DFT results

Hf2ON2 (#1) by r2SCAN meta-GGA => m_e* (DOS) 0.69 mₑ, electron effective density of states (Nc) at 300 K 1.4e+19 per cm³, splitting between the lowest and second-lowest conduction bands 0.57 eV, m_h* 2.0 mₑ, hole DOS effective mass 3.8 mₑ, effective DOS N_v (T = 300 K) 1.9e+20 per cm³
cubic K2SiF6 (#225), (1 1 1) facet, outermost layer K, subsurface 3 F, from the bulk band edges by r2SCAN meta-GGA => surface EA -0.26 eV
As4SeS3Cl4 (#8) by SevenNet-0+D3(BJ) (machine-learned potential) (remark: doubtful: it relaxed to a cell whose proportions differ from the given one's by over 8%) => highest Γ-point phonon frequency of the simulation cell 326.9 1/cm, ΔH_mix relative to AsSCl (P21/m) and AsSeCl (P21/m) -6.632 meV/atom
GdScO3(110) [Pnma]/GaN(10-10) [P63mc] by r²SCAN+rVV10 with HSE06 band edges (remark: 4f levels left out) => valence-band offset (GdScO3 minus GaN) -1.15 eV, conduction-band offset (GdScO3 minus GaN) 1.94 eV
NbPbRbO4 (#11) by r2SCAN meta-GGA => EFG V_zz (Nb) 3.02 ×10²¹ V/m², EFG asymmetry (Nb) 0.82, abs(C_Q) for Nb 23.3 MHz, highest Nb NQR frequency 3.67 MHz
Ni7Ca3SiGe (#166), R-3m order with 0% unlike pairs by r2SCAN meta-GGA => E_form -0.34 eV/atom
AcCe2LaN4 (#10) by HSE06 hybrid DFT => max. abs. magnetic moment per Ce atom (within atomic spheres) 0.87 μB
MgCd2ZnSe4 (I-4), Mg on Zn's site, in the growth that favours it most by r²SCAN+rVV10 with HSE06 band edges => E_f(q = +2, E_F = E_VBM) 0.95 eV, E_f(q = 0, E_F = E_VBM) 0.00 eV